First-principles data

Hg2CrF8 in C2/m / r2SCAN+U+rVV10 / valence-band effective DOS at 300 K: 3.6e+20 cm⁻³ / VB1–VB2 splitting in the spin channel of the VBM: 0.08 eV / depth of the opposite-spin valence-band top below the VBM: 0.27 eV
C22H24CuN6O10 in P-1 / r2SCAN+rVV10 / valence-band effective DOS at 300 K: 5.6e+20 cm⁻³ / VB1–VB2 splitting in the spin channel of the VBM: 0.53 eV / depth of the opposite-spin valence-band top below the VBM: 0.13 eV
Li3MgNi3O8 in P1 / r2SCAN+U / valence-band effective DOS at 300 K: 1.3e+20 cm⁻³ / VB1–VB2 splitting in the spin channel of the VBM: 0.41 eV / depth of the opposite-spin valence-band top below the VBM: 0.46 eV
NiCrO(PO4) in C2/c / r2SCAN+U / valence-band effective DOS at 300 K: 7.4e+19 cm⁻³ / VB1–VB2 splitting in the spin channel of the VBM: 0.39 eV / depth of the opposite-spin valence-band top below the VBM: 0.19 eV
Cs5CrCl8 in Cmmm / r2SCAN+U+rVV10 / valence-band effective DOS at 300 K: 6.9e+20 cm⁻³ / VB1–VB2 splitting in the spin channel of the VBM: 0.00 eV / depth of the opposite-spin valence-band top below the VBM: 0.07 eV
C12H16N3O2 in C2/c / r2SCAN+rVV10 / valence-band effective DOS at 300 K: 8.7e+20 cm⁻³ / VB1–VB2 splitting in the spin channel of the VBM: 0.00 eV / depth of the opposite-spin valence-band top below the VBM: 1.37 eV
Ca8Mn5Ti3O24 in P4/mmm / r2SCAN+U / valence-band effective DOS at 300 K: 6.9e+19 cm⁻³ / VB1–VB2 splitting in the spin channel of the VBM: 0.00 eV / depth of the opposite-spin valence-band top below the VBM: 0.07 eV
C8H12CoN2O4S in Pmc21 / r2SCAN+rVV10 / valence-band effective DOS at 300 K: 2.9e+20 cm⁻³ / VB1–VB2 splitting in the spin channel of the VBM: 0.03 eV / depth of the opposite-spin valence-band top below the VBM: 0.61 eV
Na2CaNpBr8 in P2/m / r2SCAN+rVV10 / valence-band effective DOS at 300 K: 1.5e+20 cm⁻³ / VB1–VB2 splitting in the spin channel of the VBM: 0.07 eV / depth of the opposite-spin valence-band top below the VBM: 0.06 eV
Cs3MnO4 in Imm2 / r2SCAN+U / valence-band effective DOS at 300 K: 8.1e+20 cm⁻³ / VB1–VB2 splitting in the spin channel of the VBM: 0.00 eV / depth of the opposite-spin valence-band top below the VBM: 1.19 eV
C17H11CoN3O4 in Pc / r2SCAN+rVV10 / valence-band effective DOS at 300 K: 1.2e+21 cm⁻³ / VB1–VB2 splitting in the spin channel of the VBM: 0.00 eV / depth of the opposite-spin valence-band top below the VBM: 0.12 eV
MgV3O(PO4)3 in P21 / r2SCAN+U / valence-band effective DOS at 300 K: 4e+20 cm⁻³ / VB1–VB2 splitting in the spin channel of the VBM: 0.00 eV / depth of the opposite-spin valence-band top below the VBM: 1.94 eV
MgCr2Se4 in Fd-3m / DFT (r2SCAN) / valence-band effective DOS at 300 K: 3.5e+20 cm⁻³ / VB1–VB2 splitting in the spin channel of the VBM: 0.00 eV / depth of the opposite-spin valence-band top below the VBM: 0.11 eV
NdCoB5O10 in P21/c / r2SCAN+U / valence-band effective DOS at 300 K: 8.7e+20 cm⁻³ / VB1–VB2 splitting in the spin channel of the VBM: 0.00 eV / depth of the opposite-spin valence-band top below the VBM: 0.21 eV
Tl2Zn3RhF12 in C2/m / DFT (r2SCAN) / valence-band effective DOS at 300 K: 1.5e+20 cm⁻³ / VB1–VB2 splitting in the spin channel of the VBM: 0.26 eV / depth of the opposite-spin valence-band top below the VBM: 0.01 eV
TlCdFe2Cl8 in P1 / r2SCAN+U+rVV10 / valence-band effective DOS at 300 K: 4.9e+20 cm⁻³ / VB1–VB2 splitting in the spin channel of the VBM: 1.07 eV / depth of the opposite-spin valence-band top below the VBM: 0.88 eV